## IrPd2Zn3Ga3 (P-62m)
r²SCAN results
energy above hull: 96 meV/atom
cohesive energy: 3.53 eV/atom
states at Fermi level: 0.27 per eV per atom
unenhanced Sommerfeld coefficient: 5.85 mJ/(mol K²)
density: 10.1 g/cm³
formation energy with spin-orbit coupling: -0.386 eV/atom

## CrRhPt (I4mm, tetragonal)
r²SCAN results
energy above hull: 33 meV/atom
cohesive energy: 5.15 eV/atom
states at Fermi level: 0.61 per eV per atom
unenhanced Sommerfeld coefficient: 4.32 mJ/(mol K²)
density: 13.86 g/cm³
formation energy with spin-orbit coupling: -0.278 eV/atom